Q: What does r2SCAN+U give for the sodium vanadium fluoride Na5V3F12 [P-62m]?
A: The spin polarization of the current is 100 %.

Task: estimate the r2SCAN+rVV10 result for the rubidium plutonium selenide Rb2Pu3Se6 [C2/m].
Answer: spin polarization of the current 100 %

Task: estimate the r2SCAN+rVV10 result for the barium bismuth sulfide Ba4BiS2 [Cmcm].
Answer: spin polarization of the current -40 %

Task: estimate the r2SCAN+U+rVV10 result for Cu2AsCl6 [C2/c].
Answer: spin polarization of the current -100 %

Task: estimate the r2SCAN+rVV10 result for the cesium nickel protactinium selenide CsNiPaSe3 [P2_1/m].
Answer: spin polarization of the current -46 %